Computed values

Compound & Theory & Band offset VBM(LaVO$_{4}$) − VBM(Ba$_{2}$ZnAs$_{2}$) [eV] & Band offset CBM(LaVO$_{4}$) − CBM(Ba$_{2}$ZnAs$_{2}$) [eV] \\
\hline
film of LaVO$_{4}$ (001) on Ba$_{2}$ZnAs$_{2}$ (110) & r²SCAN+rVV10 with HSE06 band edges & -4.51 & -0.51 \\